{"compound": "InNb4O5F", "space_group": "P4/mmm", "method": "DFT-r2SCAN", "average net Bader charge per In atom [e]": 0.90, "average net Bader charge per Nb atom [e]": 1.59, "average net Bader charge per O atom [e]": -1.29, "average net Bader charge per F atom [e]": -0.84}
{"compound": "MnGaMoO6", "space_group": "P42nm", "system": "calculated at 300 K", "method": "r²SCAN+U", "median MFP of heat-carrying phonons [nm]": 65, "v_median of heat-carrying phonons [km s⁻¹]": 4.2, "median phonon lifetime (heat-carrying modes) [ps]": 13}
{"compound": "NaGaSeS", "space_group": "I212121", "method": "r²SCAN + SOC", "r2SCAN band gap with spin-orbit coupling [eV]": 2.82}
{"compound": "Li6MgO4", "space_group": "P42/nmc", "method": "DFT-HSE06", "calculated band-gap energy [eV]": 6.32}
{"compound": "CoCu", "space_group": "P3m1", "method": "DFT-r2SCAN", "average net Bader charge per Co atom [e]": 0.02, "average net Bader charge per Cu atom [e]": -0.02}
{"compound": "ScTi3Pd6", "space_group": "P21/m", "method": "DFT-r2SCAN", "total magnetic moment per atom [μB/atom]": 0.00}
{"compound": "InAlPAs", "space_group": "Pmm2", "system": "uniaxial strain ε = -0.75% along [001]", "method": "DFT-HSE06", "mean atomic volume [Å^3/atom]": 24.1}
{"compound": "NaAg3Ge4Si3S12", "space_group": "R3c", "method": "r²SCAN+rVV10", "mean atomic volume [Å^3/atom]": 22.3}
{"compound": "Ba5Cd2Sb5F", "space_group": "Cmcm", "method": "r²SCAN+rVV10", "interband part of Im ε(ω) at a photon energy of 3 eV": 16, "interband part of Im ε(ω) at a photon energy of 5 eV": 6.0}
{"compound": "Zn2GeSiSb3P", "space_group": "P1", "method": "PET-OMAD-S (machine-learned potential)", "lowest Γ-point phonon frequency excluding acoustic modes (imaginary reported as negative) [1/cm]": 57.32}
{"compound": "VNi14Pt", "space_group": "P4/mmm", "method": "DFT-r2SCAN", "total magnetic moment per atom [μB/atom]": 0.44}
{"compound": "C13H22O", "space_group": "P-1", "method": "r²SCAN+rVV10", "DOS effective mass md* of the conduction band [m0]": 5.9, "effective DOS Nc (T = 300 K) [per cm³]": 3.6e+20, "energy separation to the next conduction band [eV]": 0.00, "hole DOS mass mdh [m0]": 20, "VB effective density of states at 300 K [per cm³]": 2.2e+21, "E(VB) − E(VB−1) [eV]": 0.01}